{"formula": "HfNb6Mo2 (11-3)", "sg": "#12", "xc": "r2SCAN meta-GGA", "electron work function [eV]": 4.5}
{"formula": "NbW5", "sg": "Cmmm", "case": "(010) surface, ending in NbW over 2 W", "xc": "r2SCAN meta-GGA", "electron work function [eV]": 3.9}
{"formula": "inverse perovskite La3InO (111)", "case": "O termination above La3In", "xc": "r²SCAN+rVV10", "electron work function [eV]": 3.5}
{"formula": "Y6P5As (010)", "sg": "#12", "case": "t_film = 6.0 Å", "xc": "GAM", "electron work function [eV]": 3.8}
{"formula": "Cr4As3 (100)", "sg": "#8", "case": "As termination above Cr and CrAs", "xc": "r2SCAN meta-GGA", "electron work function [eV]": 4.8}
{"formula": "TiV2", "sg": "I4/mmm", "case": "(110) surface", "xc": "DFT (PBEsol)", "electron work function [eV]": 4.7}
{"formula": "PbSn2 (100)", "sg": "#12", "xc": "r2SCAN meta-GGA", "electron work function [eV]": 4.1}
{"formula": "Sr4Zn3Al (001)", "sg": "#25", "case": "Sr termination above Al", "xc": "r2SCAN meta-GGA", "electron work function [eV]": 2.1}
{"formula": "ErZnTl (11-21)", "sg": "#194", "case": "a half-occupied layer of ZnTl termination above Er", "xc": "r2SCAN meta-GGA", "electron work function [eV]": 3.9}
{"formula": "Ti2S3", "sg": "R-3", "case": "(0001) surface, ending in half a plane of Ti over 3 S", "xc": "r2SCAN meta-GGA", "electron work function [eV]": 3.6}
{"formula": "Hf2IrPd", "sg": "Cmcm", "case": "(010) surface, 9.6 Å film", "xc": "r2SCAN meta-GGA", "electron work function [eV]": 3.8}
{"formula": "EuGa4 (101)", "sg": "#139", "xc": "r2SCAN meta-GGA", "electron work function [eV]": 3.2}
{"formula": "LaRu2Ge2", "sg": "I4/mmm", "case": "(001) surface", "xc": "DFT (PBEsol)", "electron work function [eV]": 2.5}
{"formula": "Ag2CuGeS4 (110)", "sg": "#82", "case": "a half-occupied layer of S termination above S and AgGe", "xc": "r2SCAN meta-GGA", "electron work function [eV]": 6.4}
{"formula": "SnTe5 (001)", "sg": "#10", "xc": "r2SCAN meta-GGA", "electron work function [eV]": 4.7}
{"formula": "MnCo3B2 (110)", "sg": "#42", "xc": "r2SCAN meta-GGA", "electron work function [eV]": 4.3}
{"formula": "ZrTa3Al2C2", "sg": "P3m1", "case": "(11-20) surface, 7.8 Å film", "xc": "HSE06 hybrid DFT", "electron work function [eV]": 3.4}
{"formula": "PtPb", "sg": "P63/mmc", "case": "(20-21) surface", "xc": "r2SCAN meta-GGA", "electron work function [eV]": 4.2}
{"formula": "Y2SnN (11-20)", "sg": "#166", "case": "t_film = 3.5 Å", "xc": "r2SCAN meta-GGA", "electron work function [eV]": 2.6}
{"formula": "Y3U2Ru4", "sg": "C2/m", "case": "(20-1) surface", "xc": "r2SCAN meta-GGA", "electron work function [eV]": 2.9}
{"formula": "BaIrGe3 (101)", "sg": "#107", "case": "a half-occupied layer of Ba termination above Ge and Ir", "xc": "r2SCAN meta-GGA", "electron work function [eV]": 2.7}
{"formula": "Cu2SnS3", "sg": "Cc", "case": "(110) surface, ending in S over Cu", "xc": "r2SCAN meta-GGA", "electron work function [eV]": 5.8}
{"formula": "CaMgBi (100)", "sg": "#139", "case": "t_film = 6.8 Å", "xc": "HSE06 hybrid DFT", "remark": "doubtful: this k-mesh is coarse for a metal", "electron work function [eV]": 3.5}
{"formula": "LaRhGa3 (100)", "sg": "#107", "case": "t_film = 4.3 Å", "xc": "r2SCAN meta-GGA", "electron work function [eV]": 4.0}
{"formula": "Sr2Sn (101)", "sg": "#62", "case": "Sr termination above Sn", "xc": "r2SCAN meta-GGA", "electron work function [eV]": 2.9}
{"formula": "TaSn2 (101)", "sg": "#140", "case": "t_film = 6.5 Å", "xc": "rVV10", "remark": "doubtful: the cells may differ in a second way, such as a distortion that only some of them made, so their differences needn't come from the stated change", "electron work function [eV]": 4.4}
{"formula": "cubic TiAl3 (221)", "xc": "r2SCAN meta-GGA", "electron work function [eV]": 4.2}
{"formula": "Mg2Rh2Si (100)", "sg": "#127", "case": "t_film = 9.1 Å", "xc": "HSE06 hybrid DFT", "electron work function [eV]": 3.6}
{"formula": "MnGa", "sg": "I41/amd", "case": "(213) surface", "xc": "r2SCAN meta-GGA", "electron work function [eV]": 4.3}
{"formula": "Nb2Se (001)", "sg": "#12", "case": "Nb termination above Se", "xc": "r2SCAN meta-GGA", "electron work function [eV]": 3.6}
{"formula": "Zr2Au (105)", "sg": "#139", "xc": "r2SCAN meta-GGA", "electron work function [eV]": 3.9}
{"formula": "Ba2Ir3O9 (110)", "sg": "#197", "case": "O termination above Ir", "xc": "r2SCAN meta-GGA", "electron work function [eV]": 4.0}